First-principles data

rhombohedral B2CaO6Zr (No. 167) by HISS+SOC → conventional cell volume (hexagonal axes, Z = 6) 682.1 Å³, volume per atom 11.37 Å³
cubic AlHfIrOs (No. 216) by PET-OMAD-S (machine-learned potential) → conventional cell volume 243.6 Å³, number of atoms in the cell 16
orthorhombic CoCu2Ru2 (No. 71) by PET-OMat-S (machine-learned potential) → conventional cell volume 125.2 Å³, number of formula units Z 2, volume per atom 12.52 Å³
trigonal Al2Cu3PdZr2 (No. 156) by r²SCAN+rVV10 → conventional cell volume (8 atoms) 125.1 Å³, volume per atom 15.64 Å³
orthorhombic Cd2HgS2Se (No. 44) by PBEsol+D3(BJ) → conventional cell volume (Z = 2) 306.7 Å³
tetragonal AlCo2Ta (No. 123) by DFT-LDA → conventional cell volume (Z = 1) 48.39 Å³
rhombohedral CdHgTe2 (No. 160) by DFT-LDA → conventional cell volume (hexagonal axes) 801.1 Å³, number of formula units Z 6
rutile O2Sn (No. 136) by DFT-LDA → conventional cell volume (6 atoms) 73.14 Å³, volume per atom 12.19 Å³
Au2AlAsS4 (P1) by r2SCAN meta-GGA (remark: doubtful: it relaxed to a cell whose proportions differ from the given one's by over 8%) → conventional cell volume 199.8 Å³, number of atoms in the cell 8, volume per atom 24.98 Å³
rhombohedral Be2LiMoO4 (No. 166) by r²SCAN+U → conventional cell volume (hexagonal axes, Z = 3) 212.9 Å³, volume per atom 8.870 Å³
W6Ni7 (R-3m) by DFT (PBEsol) → conventional cell volume (hexagonal axes) 490.4 Å³, number of atoms in the cell 39
orthorhombic Si4Sr3 (No. 71) by r2SCAN meta-GGA → conventional cell volume 356.6 Å³, number of formula units Z 2
tetragonal K2S4SnSr (No. 121) by WC → conventional cell volume 417.1 Å³, number of atoms in the cell 16
Cu3Si2 (R-3m) by AM05 → conventional cell volume (hexagonal axes, 15 atoms) 181.2 Å³, volume per atom 12.08 Å³
CdHgBe2Te4 (P3m1) by r2SCAN meta-GGA → conventional cell volume 229.8 Å³, number of formula units Z 1
Ga2Al2BP5 (R3m) by PET-OMAD-S (machine-learned potential) → conventional cell volume (hexagonal axes) 554.2 Å³, number of atoms in the cell 30, volume per atom 18.47 Å³
cubic OSZr by r2SCAN meta-GGA → conventional cell volume 187.4 Å³, number of formula units Z 4
orthorhombic SbSc3Se2 (No. 71) by r2SCAN meta-GGA → conventional cell volume 265.1 Å³, number of atoms in the cell 12, volume per atom 22.09 Å³
monoclinic Ag2Ga2S3Se (No. 5) by DFT-LDA → conventional cell volume 337.0 Å³, number of formula units Z 2
tetragonal CoRuSi2 (No. 123) by AM05 → conventional cell volume (Z = 1) 45.34 Å³, volume per atom 11.33 Å³
Ti2TaMo3 (P3m1) by MACE-MPA-0 (machine-learned potential) → conventional cell volume (Z = 1) 97.89 Å³
orthorhombic As3CHf3Zr (No. 38) by PET-OMAD-S (machine-learned potential) → conventional cell volume (16 atoms) 281.9 Å³, volume per atom 17.62 Å³
L10 CuNi by CHGNet 0.3.0 (machine-learned potential) → conventional cell volume (Z = 1) 22.47 Å³
tetragonal N3Nb2Ti (No. 139) by r2SCAN meta-GGA → conventional cell volume 124.4 Å³, number of formula units Z 2
tetragonal BaO5Ra2Ti (No. 123) by r2SCAN meta-GGA → conventional cell volume 315.0 Å³, number of formula units Z 2, volume per atom 17.50 Å³
tetragonal AlB2Co5La2 (No. 127) by r2SCAN meta-GGA → conventional cell volume (Z = 2) 268.8 Å³, volume per atom 13.44 Å³
tetragonal AgAlMg2S4 (No. 121) by r2SCAN meta-GGA → conventional cell volume 351.7 Å³, number of formula units Z 2, volume per atom 21.98 Å³
wurtzite AsIn by BEEF-vdW → conventional cell volume 121.1 Å³, number of atoms in the cell 4, volume per atom 30.27 Å³
monoclinic Ag2O4SiZn (No. 7) by r²SCAN+rVV10 → conventional cell volume (16 atoms) 204.6 Å³
orthorhombic Cu5MgZn7 (No. 44) by r2SCAN meta-GGA → conventional cell volume 354.6 Å³, number of atoms in the cell 26
monoclinic S4SnTi (No. 12) by rev-vdW-DF2 → conventional cell volume 252.6 Å³, number of formula units Z 2, volume per atom 21.05 Å³
Ga2CrAlO6 (R3) by DFT (PBEsol) → conventional cell volume (hexagonal axes, Z = 3) 281.9 Å³